crystal & symmetry & method & remark & result \\
\hline
tetragonal MnNi₂AuN & P4/mmm, tetragonal & PBEsol & - & unit cell volume 56.11 Å³; number of atoms in the cell 5; volume per atom 11.22 Å³ \\
hexagonal ScMgIn & P6₃/mmc, hexagonal & r2SCAN & - & unit cell volume 132.4 Å³; number of formula units Z 2; volume per atom 22.06 Å³ \\
tetragonal Cu₂GaN₂I & I-4m2, tetragonal & PBE & - & conventional cell volume (12 atoms) 170.1 Å³; volume per atom 14.18 Å³ \\
hexagonal BaFe₄O₇ & P6₃/m, hexagonal & r2SCAN & - & unit cell volume 314.9 Å³; number of atoms in the cell 24 \\
monoclinic Fe₂Pd₈Ag & C2/m, monoclinic & r2SCAN & - & unit cell volume 325.4 Å³; number of formula units Z 2; volume per atom 14.79 Å³ \\
tetragonal K₂BiNbO₆ & P4/mmm, tetragonal & SevenNet-0 (machine-learned potential) & - & volume of the conventional unit cell (Z = 1) 144.4 Å³; volume per atom 14.44 Å³ \\
fcc Au & - & LAK & - & cell volume V 77.11 Å³; number of atoms in the cell 4 \\
delafossite PdCoO₂ & - & PBEsol & - & unit cell volume (hexagonal axes, 12 atoms) 121.4 Å³ \\
orthorhombic POCl₃ & Pmn2₁, orthorhombic & HSE06+D3 & doubtful: two programs disagree under rev-vdW-DF2 & unit cell volume 299.2 Å³; number of atoms in the cell 10; volume per atom 29.92 Å³ \\
tetragonal SnF₄ & I4/mmm, tetragonal & PBE+D3 & - & cell volume V 139.9 Å³; number of formula units Z 2 \\
orthorhombic WSb₂ & Pnnm, orthorhombic & LDA & - & unit-cell volume 134.4 Å³; number of formula units Z 2; volume per atom 22.41 Å³ \\
orthorhombic V₂Pd₃Pt₃ & Fmmm, orthorhombic & r2SCAN+rVV10 & - & volume of the unit cell (32 atoms) 463.6 Å³ \\
Hf2Ta3WC6 & Cm & MACE-MPA-0 (machine-learned potential) & - & cell volume (24 atoms) 274.6 Å³ \\
rhombohedral In₃B₄P₄As₃ & R3m, rhombohedral & PET-MAD-S 1.6 (machine-learned potential) & - & unit cell volume (hexagonal axes) 740.7 Å³; number of atoms in the cell 42; volume per atom 17.64 Å³ \\
orthorhombic Pb₂HfTiO₆ & Pmm2, orthorhombic & PBE & - & unit cell volume (10 atoms) 138.6 Å³ \\
rhombohedral Ti₄Ru & R-3m, rhombohedral & rev-vdW-DF2 & - & unit cell volume (hexagonal axes) 236.9 Å³; number of formula units Z 3 \\